revTPSS run on HfMnRhNi (F-43m, cubic) finished: computed energy gap = 0.0 eV
HSEsol run on CeN (Fm-3m) finished: computed energy gap = 0.0 eV; vs expt.: band gap = 0 eV (a metal, no gap)
HSE06 run on SrCu₃Ti₄O₁₂ (strontium copper titanate) (Im-3, cubic) finished: computed energy gap = 3.2 eV
HSE06 run on Fe₁₁Ti₅O₂₄ (P1, triclinic) finished: computed energy gap = 1.5 eV